Crystal & Space group & System & Method & Remark & Electron band mass [m0] \\
\hline
AgUBr$_6$ (silver uranium bromide) & P$\bar{3}$1m, #162 & - & r²SCAN+rVV10 & - & 6.30 \\
C$_6$H$_4$BrNO$_3$ & P2$_1$/c, #14 & at 3 GPa & optB88-vdW & - & 1.65 \\
AmCl4 & P-1 & - & r²SCAN+rVV10 & - & 42.00 \\
CaHoCuS$_3$ (calcium holmium copper sulfide) & Cmcm, #63 & - & r2SCAN meta-GGA & - & 0.71 \\
TaF5 & Cc & - & r²SCAN+rVV10 & - & 5.50 \\
Li$_3$SbS$_3$Te & R3m, #160 & - & r2SCAN meta-GGA & - & 0.62 \\
C8H11N3O6S & P-1 & - & r²SCAN+rVV10 & - & 5.70 \\
SrPd$_3$O$_4$ (strontium palladium oxide) & Pm$\bar{3}$n, #223 & - & HSE06 + SOC & - & 0.48 \\
SrLiAs (strontium lithium arsenide) & P6$_3$/mmc, #194 & - & DFT-LDA & doubtful & 0.15 \\
Sr$_2$BiFeO$_6$ (strontium bismuth iron oxide) & I4/m, #87 & - & r²SCAN+U & - & 0.55 \\
Hg3As2Cl2 & P-1 & - & rVV10 & - & 0.26 \\
orthorhombic AlAgCs$_2$As$_2$ & Ibam, no. 72 & - & r²SCAN+rVV10 & - & 0.37 \\
HfSn$_2$C$_3$ (hafnium tin carbide) & P3m1, #156 & - & rev-vdW-DF2 & - & 0.54 \\
Ag$_3$CuS$_2$ (silver copper sulfide) & R$\bar{3}$m, #166 & - & r²SCAN+rVV10 & - & 0.41 \\
CdSiP2 & I-42d & +1.5% biaxial strain in the (001) plane, other dimensions held & r2SCAN meta-GGA & - & 0.35 \\
K$_2$Ba(NO$_2$)$_4$ & C2/m, #12 & - & r2SCAN meta-GGA & - & 30.00 \\